When Na2RuIrO6 (space group R-3) is calculated with r2SCAN+rVV10, the volume of the unit cell (hexagonal axes, Z = 6) is 731.4 Å³.